First-principles data

Compound  Space group  Theory  Result
Nd8PoO3(AsO4)7F  No. 1  r2SCAN  unit cell volume (48 atoms) 650.9 Å³
Sn2GeCuSe4  No. 6  r²SCAN+rVV10  unit cell volume (Z = 1) 196.3 Å³; volume per atom 24.54 Å³
ZrP2  No. 62  r2SCAN  unit cell volume (12 atoms) 202.2 Å³
Pb3HgZn3S7  R3m  r2SCAN  unit cell volume (hexagonal axes) 1101 Å³; number of atoms in the cell 42